DFT results

## Cr2InTe4 in I41/amd, Ni(Cr) defect, 1 out of 8
DFT (PBEsol) results
remark: doubtful
energy of substitution: -0.02 eV

## VMoSb4 in Cm, Re substituting for Mo, 1 in 6
HSE06 hybrid DFT results
energy of substitution: 0.92 eV

## LaNi6Si4 in P-6m2, Bi(Si) defect (9-fold site), 1 out of 12
r2SCAN+rVV10 results
energy of substitution: 2.64 eV

## Nb5Se4 in I4/m, Hf(Nb) defect (12-fold site), 1 out of 15
MACE-MPA-0 (machine-learned potential) results
energy of substitution: -0.21 eV

## 2H-S2W in P63/mmc, Pb(W) defect, 1 out of 8
MACE-MPA-0 (machine-learned potential) results
remark: doubtful: it includes the strain energy of another functional's geometry
energy of substitution: 5.73 eV

## SrRuTeO6 in P312, N substituting for O, 1 in 18
DFT (PBEsol) results
energy of substitution: 3.03 eV

## BeCdSe2 in I-42d, Ga(Be) defect, 1 out of 8
DFT (PBEsol) results
energy of substitution: 1.64 eV

## Al2MgO4 in Cmcm, Zr(Mg) defect, 1 out of 6
HSE06 hybrid DFT results
remark: doubtful: it includes the strain energy of another functional's geometry
energy of substitution: 4.18 eV

## LaPRh in I41md, Ba(La) defect, 1 out of 10
SevenNet-l3i5 (machine-learned potential) results
energy of substitution: 1.43 eV

## Sc4Pt2PdAg in R-3m, Hf substituting for Sc (8-fold site), 1 in 16
HSE06 hybrid DFT results
energy of substitution: 0.63 eV

## N3Ta2V in P-6m2, O(N) defect (next to 6 Ta), 1 out of 12
optPBE-vdW results
remark: doubtful: it includes the strain energy of another functional's geometry
energy of substitution: -0.95 eV

## chalcopyrite As2CdSn, Mn(Cd) defect, 1 out of 8
DFT (PBEsol) results
energy of substitution: 0.79 eV

## MgCu2SnTe4 in P-42m, I substituting for Te, 1 in 16
r2SCAN+SOC results
remark: doubtful: it includes the strain energy of another functional's geometry
energy of substitution: 0.10 eV

## SrRu2O6 in P-31m, Cl substituting for O, 1 in 18
DFT-LDA results
remark: doubtful: it includes the strain energy of another functional's geometry
energy of substitution: 1.77 eV

## GaPdY2 in P4/mmm, Si(Ga) defect, 1 out of 8
r2SCAN+SOC results
remark: doubtful: it includes the strain energy of another functional's geometry
energy of substitution: 0.07 eV

## Al2Co4NbTi in P-4m2, Zr(Ti) defect, 1 out of 4
vdW-DF results
remark: doubtful: it includes the strain energy of another functional's geometry
energy of substitution: 0.38 eV

## Mg2Si2P3As in C2, Te substituting for P (site 2 of 2), 1 in 12
HSE06 hybrid DFT results
remark: doubtful: it includes the strain energy of another functional's geometry
energy of substitution: 1.57 eV

## MgGeAs2 in I-42d, Ta substituting for Ge, 1 in 8
MACE-MPA-0 (machine-learned potential) results
energy of substitution: 0.39 eV

## Hf4AuGaN2 in P-6m2, Fe substituting for Ga, 1 in 4
DFT (PBEsol) results
remark: doubtful
energy of substitution: 2.10 eV

## Ti5Ta in P-62m, Mo substituting for Ta, 1 in 6
HSE06 hybrid DFT results
energy of substitution: 0.41 eV

## Al2CaTe4 in Cccm, Bi(Te) defect (site 2 of 2), 1 out of 16
optB86b-vdW results
remark: doubtful: it includes the strain energy of another functional's geometry
energy of substitution: 1.98 eV

## Cu4In3Sn in Pmm2, Pb(In) defect (site 2 of 3), 1 out of 12
DFT (PBEsol) results
energy of substitution: 0.31 eV

## BiO6ScZn2 in R3, Cu(Zn) defect (site 2 of 2), 1 out of 8
r2SCAN+D3(BJ) results
remark: doubtful: it includes the strain energy of another functional's geometry
energy of substitution: 2.49 eV

## B2 AlNi in Pm-3m, Sc(Ni) defect, 1 out of 16
r2SCAN meta-GGA results
energy of substitution: 2.42 eV